| formula | symmetry | functional | bulk elastic modulus [GPa] |
|---|---|---|---|
| Ti₃MoGe₂ | P3̄m1, No. 164 | PET-OMat-S (machine-learned potential) | 154 |